DFT results

CaCoPdSi₂ in I4̄m2, tetragonal
functional: r2SCAN meta-GGA
remark: metallic, and in good metals electrons carry most of the heat
bulk over shear modulus: 1.64
longitudinal sound speed: 6.11 km/s
transverse sound speed: 3.54 km/s
mean sound speed: 3.93 km/s
Debye temperature: 462 K
minimum lattice thermal conductivity: 1.1 W/(m K)